DFT results

Pd2Ni6N, (111) surface slab, thickness ≈ 8 Å, indices referred to the ordered cell, V substituted for the outermost Ni | PBEsol+DMFT | electronic heat capacity coefficient 51.138 mJ/(mol K²)
tetragonal SrZrCo2 in P4/mmm, no. 123 | PBEsol+DMFT | electronic heat capacity coefficient 17.460 mJ/(mol K²)